Compound, Space group, Theory, Remark, Net moment [μB/formula unit]
Ba3IrN3, P63/m, DFT-r2SCAN, -, 0.00
Tl4SiO4, I4_1/a, DFT-r2SCAN, -, 0.00
Sc6MnZnN2, R32, DFT-HSE06, another spin order may be lower, 4.70
Y4CoAg, F-43m, DFT-r2SCAN, -, 0.00
Pb2Bi2O4S, Cmmm, rev-vdW-DF2, -, 0.00
Sc2Re3Si, P6_3/mmc, DFT-r2SCAN, -, 0.00
CsSc3O5, C2/m, r2SCAN+rVV10, -, 0.00
Fe13In2Ga, Amm2, DFT-PBEsol, another spin order may be lower, 30.01
Cs2AgTaTe4, Fddd, r2SCAN+rVV10, -, 0.00
FeNiPt2, Cmmm, DFT-r2SCAN, -, 5.03
Mg2CoO3, Immm, DFT-r2SCAN, not the ground state; doubtful: a reported test of magnetic order or of stability may not show what is said of it, 0.00
Co5Pt6Si, P-3m1, DFT-r2SCAN, the magnetic order is undecided, 11.48